Computed values

* Er4I5 (C2/m): r2SCAN+rVV10 E_hull 62 meV/atom, N(E_F) 0.29 per eV per atom, Sommerfeld parameter γ from the bare DOS at E_F 6.12 mJ/(mol K²), ρ 7.28 g/cm^3, total magnetization excluding 4f moments 0.00 μB per formula unit, SOC-corrected formation energy -1.110 eV/atom
* TaV₂Ge₆ (C222, No. 21), on the lattice of Hf2TaGe6: PBEsol+DMFT γ 21.708 mJ/(mol K²)
* Sc3AgAl3Sn2 (P-62m): DFT (r2SCAN) E_hull 68 meV/atom, cohesive energy E_c 4.05 eV/atom, N(E_F) 0.46 per eV per atom, Sommerfeld parameter γ from the bare DOS at E_F 9.72 mJ/(mol K²), ρ 5.15 g/cm^3, SOC-corrected formation energy -0.469 eV/atom
* Ru₂Ca₂N₃ (C2/m, No. 12): PBEsol+DMFT γ 11.648 mJ/(mol K²)
* Ni3Al4 with Cu on 12 of 24 Ni sites: DFT (r2SCAN) volume change vs. the unreacted elements -2.33 %, enthalpy of formation -0.434 eV/atom, energy above competing phases 0.012 eV/atom
* Ru₃UB₂ (P6/mmm, No. 191): DFT (r2SCAN) E_hull 0.0 meV/atom, cohesive energy E_c 6.65 eV/atom, N(E_F) 0.54 per eV per atom, Sommerfeld parameter γ from the bare DOS at E_F 7.68 mJ/(mol K²), ρ 12.09 g/cm^3, SOC-corrected formation energy -0.549 eV/atom
* La₂SbO₂ (I4/mmm, No. 139): DFT (r2SCAN) E_hull 17 meV/atom, cohesive energy E_c 6.17 eV/atom, N(E_F) 0.17 per eV per atom, Sommerfeld parameter γ from the bare DOS at E_F 2.00 mJ/(mol K²), ρ 6.21 g/cm^3, SOC-corrected formation energy -2.959 eV/atom
* HfNbB4 (P6/mmm): DFT (r2SCAN) E_hull 0.0 meV/atom, cohesive energy E_c 7.17 eV/atom, N(E_F) 0.22 per eV per atom, Sommerfeld parameter γ from the bare DOS at E_F 3.12 mJ/(mol K²), ρ 9.13 g/cm^3, SOC-corrected formation energy -0.913 eV/atom
* CaIrRuSi2 (I-4m2): PBEsol+DMFT γ 6.505 mJ/(mol K²)
* antiperovskite AlDy₃C: DFT (r2SCAN) heat capacity at 50 K and constant volume 44.5 J/(mol K), heat capacity at 100 K and constant volume 79.0 J/(mol K), heat capacity at 200 K and constant volume 104.5 J/(mol K), heat capacity at 298 K and constant volume 114.0 J/(mol K), heat capacity at 600 K and constant volume 121.5 J/(mol K), heat capacity at 1000 K and constant volume 123.5 J/(mol K)
* Pd₄Zr₂HfAs₄ (Pm, No. 6): PBEsol+DMFT γ 2.36 mJ/(mol K²)
* Ga₃Y₈Te₄Se (R3̄m, No. 166): r2SCAN+rVV10 E_hull 37 meV/atom, cohesive energy E_c 4.88 eV/atom, N(E_F) 0.43 per eV per atom, Sommerfeld parameter γ from the bare DOS at E_F 16.3 mJ/(mol K²), ρ 5.76 g/cm^3, SOC-corrected formation energy -1.341 eV/atom
* NiPdCu4Zn6 (I4/mmm): PBEsol+DMFT γ 9.58 mJ/(mol K²)
* clinopyroxene ZnCaGe₂O₆ (C2/c, No. 15): r2SCAN, quasi-harmonic to first order, at constant pressure, with the electrons' part, if any r2SCAN isobaric heat capacity at 300 K 190 J/(mol K)
* PdRh₆Nb₅ (Immm, No. 71): DFT (r2SCAN) E_hull 39 meV/atom, cohesive energy E_c 6.18 eV/atom, N(E_F) 0.89 per eV per atom, Sommerfeld parameter γ from the bare DOS at E_F 25.1 mJ/(mol K²), ρ 10.71 g/cm^3
* CaP₂O₆N₂H₆ (P3̄, No. 147): r2SCAN+rVV10, harmonic, at constant volume r2SCAN harmonic phonon heat capacity at 298 K 202 J/(mol K)
* HfMg (P4/nmm, No. 129): DFT (r2SCAN) E_hull 0.0 meV/atom, cohesive energy E_c 4.04 eV/atom, N(E_F) 0.38 per eV per atom, Sommerfeld parameter γ from the bare DOS at E_F 1.78 mJ/(mol K²), ρ 7.49 g/cm^3, SOC-corrected formation energy -0.005 eV/atom
* Cu₃Co₂Y (Cmmm, No. 65), double counting: fixed, bands: r2scan, kelvin: 600: r2SCAN+DMFT at 600 K with a fixed double counting minimum of the magnetic-ion character at the VBM and at the CBM (DMFT, 0 if gapless or if the gap is set by a wide band) 0.00 %, electronic heat capacity coefficient by DMFT 33.0 mJ/(mol K²)
* NaLi₂C₂O₆ (P1̄, No. 2): DFT (r2SCAN) E_hull 74 meV/atom, cohesive energy E_c 5.05 eV/atom, N(E_F) 0.51 per eV per atom, Sommerfeld parameter γ from the bare DOS at E_F 13.3 mJ/(mol K²), ρ 2.15 g/cm^3
* AgRh₅Y₂B₂ (P4/mbm, No. 127): DFT (r2SCAN) E_hull 74 meV/atom, cohesive energy E_c 5.74 eV/atom, N(E_F) 0.44 per eV per atom, Sommerfeld parameter γ from the bare DOS at E_F 10.3 mJ/(mol K²), ρ 9.34 g/cm^3
* Ba2Cu2ThSe5 (C2/m): r2SCAN+rVV10 phonon entropy S_ph(50 K) 64 J/(mol K), phonon entropy S_ph(100 K) 171 J/(mol K), phonon entropy S_ph(200 K) 322 J/(mol K), phonon entropy S_ph(298 K) 416 J/(mol K), phonon entropy S_ph(600 K) 588 J/(mol K), phonon entropy S_ph(1000 K) 715 J/(mol K)
* Pt₈Ba₂Ge (Amm2, No. 38): DFT (r2SCAN) E_hull 0.0 meV/atom, cohesive energy E_c 5.52 eV/atom, N(E_F) 0.45 per eV per atom, Sommerfeld parameter γ from the bare DOS at E_F 11.7 mJ/(mol K²), ρ 14.52 g/cm^3, SOC-corrected formation energy -0.628 eV/atom
* Ga₂CuIr₄Cr (P4/mmm, No. 123): DFT (r2SCAN) E_hull 16 meV/atom, cohesive energy E_c 5.50 eV/atom, N(E_F) 0.30 per eV per atom, Sommerfeld parameter γ from the bare DOS at E_F 5.68 mJ/(mol K²), ρ 15.75 g/cm^3, SOC-corrected formation energy -0.288 eV/atom
* Mo₂ZrC₂ (Immm, No. 71): PBEsol+DMFT γ 7.095 mJ/(mol K²)
* ScRhAuZn (F-43m): DFT (r2SCAN) E_hull 116 meV/atom, cohesive energy E_c 4.25 eV/atom, N(E_F) 0.55 per eV per atom, Sommerfeld parameter γ from the bare DOS at E_F 5.20 mJ/(mol K²), ρ 10.64 g/cm^3, SOC-corrected formation energy -0.673 eV/atom
* Y3Mg3IrPd2 (P-62m): DFT (r2SCAN) E_hull 10 meV/atom, cohesive energy E_c 4.34 eV/atom, N(E_F) 0.60 per eV per atom, Sommerfeld parameter γ from the bare DOS at E_F 12.78 mJ/(mol K²), ρ 6.44 g/cm^3, SOC-corrected formation energy -0.683 eV/atom
* PdNa₂H₄ (I4/mmm, No. 139): DFT (r2SCAN) heat capacity at 50 K and constant volume 29.4 J/(mol K), heat capacity at 100 K and constant volume 58.1 J/(mol K), heat capacity at 200 K and constant volume 84.0 J/(mol K), heat capacity at 298 K and constant volume 102.2 J/(mol K), heat capacity at 600 K and constant volume 135.8 J/(mol K), heat capacity at 1000 K and constant volume 155.4 J/(mol K)
* TaVNi4 (Pmmn): PBEsol+DMFT γ 11.502 mJ/(mol K²)
* Sn₅Cu₆Yb₃ (Immm, No. 71): DFT (r2SCAN) E_hull 2 meV/atom, cohesive energy E_c 3.63 eV/atom, N(E_F) 0.66 per eV per atom, Sommerfeld parameter γ from the bare DOS at E_F 21.7 mJ/(mol K²), ρ 9.16 g/cm^3, SOC-corrected formation energy -0.371 eV/atom
* CoTa (P4/mmm, No. 123): PBEsol+DMFT γ 5.942 mJ/(mol K²)
* GaMnV (I4mm, No. 107): PBEsol+DMFT γ 14.148 mJ/(mol K²)
* Sr2RhZn (R3m), (11-20) surface, 6.5 Å film: PBEsol+DMFT γ 7.256 mJ/(mol K²)